{"compound": "paradamite (Zn2(AsO4)(OH))", "system": "holes", "method": "r²SCAN with spin–orbit coupling", "S (900 K, doping 1e+18 cm⁻³) [μV/K]": 815, "S (900 K, doping 1e+19 cm⁻³) [μV/K]": 617, "S (900 K, doping 1e+20 cm⁻³) [μV/K]": 418, "S (900 K, doping 1e+21 cm⁻³) [μV/K]": 220}
{"compound": "calcite-type indium borate", "space_group": "R-3c", "system": "holes", "method": "HSE06 with spin–orbit coupling", "S (900 K, doping 1e+18 cm⁻³) [μV/K]": 838, "S (900 K, doping 1e+19 cm⁻³) [μV/K]": 640, "S (900 K, doping 1e+20 cm⁻³) [μV/K]": 441, "S (900 K, doping 1e+21 cm⁻³) [μV/K]": 244}
{"compound": "niobium tetrachloride", "space_group": "C2/m", "system": "holes", "method": "HSE06 with spin–orbit coupling", "remark": "The holes are so heavy that they may hop rather than move in bands, which the calculation assumes", "S (900 K, doping 1e+18 cm⁻³) [μV/K]": 780, "S (900 K, doping 1e+19 cm⁻³) [μV/K]": 582, "S (900 K, doping 1e+20 cm⁻³) [μV/K]": 383, "S (900 K, doping 1e+21 cm⁻³) [μV/K]": 174}
{"compound": "La3YS6", "space_group": "R-3", "system": "electron carriers", "method": "r²SCAN with spin–orbit coupling", "S (900 K, doping 1e+18 cm⁻³) [μV/K]": -756, "S (900 K, doping 1e+19 cm⁻³) [μV/K]": -557, "S (900 K, doping 1e+20 cm⁻³) [μV/K]": -358, "S (900 K, doping 1e+21 cm⁻³) [μV/K]": -154}
{"compound": "CuGaSiSe4", "space_group": "I-4", "system": "electron carriers", "method": "HSE06 with spin–orbit coupling", "S (900 K, doping 1e+18 cm⁻³) [μV/K]": -537, "S (900 K, doping 1e+19 cm⁻³) [μV/K]": -346, "S (900 K, doping 1e+20 cm⁻³) [μV/K]": -197, "S (900 K, doping 1e+21 cm⁻³) [μV/K]": -106}
{"compound": "SmBi2O4I", "space_group": "P4/mmm", "system": "electron carriers", "method": "r²SCAN with spin–orbit coupling", "S (900 K, doping 1e+18 cm⁻³) [μV/K]": -478, "S (900 K, doping 1e+19 cm⁻³) [μV/K]": -284, "S (900 K, doping 1e+20 cm⁻³) [μV/K]": -114}
{"compound": "AgZn3GaS5", "space_group": "P1", "system": "electron carriers", "method": "r²SCAN with spin–orbit coupling", "S (900 K, doping 1e+18 cm⁻³) [μV/K]": -433, "S (900 K, doping 1e+19 cm⁻³) [μV/K]": -241, "S (900 K, doping 1e+20 cm⁻³) [μV/K]": -89}
{"compound": "Cd2Si2AsP3", "space_group": "C2", "system": "electron carriers", "method": "r²SCAN with spin–orbit coupling", "S (900 K, doping 1e+18 cm⁻³) [μV/K]": -578, "S (900 K, doping 1e+19 cm⁻³) [μV/K]": -383, "S (900 K, doping 1e+20 cm⁻³) [μV/K]": -214, "S (900 K, doping 1e+21 cm⁻³) [μV/K]": -100}
{"compound": "SrPtGe3", "space_group": "I4mm", "system": "electron carriers", "method": "HSE06 with spin–orbit coupling", "S (900 K, doping 1e+18 cm⁻³) [μV/K]": -9, "S (900 K, doping 1e+19 cm⁻³) [μV/K]": -9, "S (900 K, doping 1e+20 cm⁻³) [μV/K]": -9, "S (900 K, doping 1e+21 cm⁻³) [μV/K]": -10}
{"compound": "RbNaLi6Si2O8", "space_group": "C2/m", "system": "holes", "method": "r²SCAN with spin–orbit coupling", "remark": "The holes are so heavy that they may hop rather than move in bands, which the calculation assumes", "S (900 K, doping 1e+18 cm⁻³) [μV/K]": 817, "S (900 K, doping 1e+19 cm⁻³) [μV/K]": 619, "S (900 K, doping 1e+20 cm⁻³) [μV/K]": 420, "S (900 K, doping 1e+21 cm⁻³) [μV/K]": 222}
{"compound": "Cu2AuAsSe4", "space_group": "I-42m", "system": "holes", "method": "r²SCAN with spin–orbit coupling", "remark": "The undoped crystal's own electrons and holes change the coefficient by 10 μV/K or more up to 10²¹ per cm³ at 300 K, up to 10²¹ at 600 K and up to 10²¹ at 900 K, and the second set's often at heavier doping and lower temperature too. Those values hang on the overlap, and on giving electrons and holes the same relaxation time. r2SCAN can close a real gap", "S (900 K, doping 1e+18 cm⁻³) [μV/K]": 42, "S (900 K, doping 1e+19 cm⁻³) [μV/K]": 42, "S (900 K, doping 1e+20 cm⁻³) [μV/K]": 47, "S (900 K, doping 1e+21 cm⁻³) [μV/K]": 72}
{"compound": "Ca6ZrO8", "space_group": "Fm-3m", "system": "holes", "method": "r²SCAN with spin–orbit coupling", "remark": "The holes are so heavy that they may hop rather than move in bands, which the calculation assumes", "S (900 K, doping 1e+18 cm⁻³) [μV/K]": 887, "S (900 K, doping 1e+19 cm⁻³) [μV/K]": 689, "S (900 K, doping 1e+20 cm⁻³) [μV/K]": 490, "S (900 K, doping 1e+21 cm⁻³) [μV/K]": 292}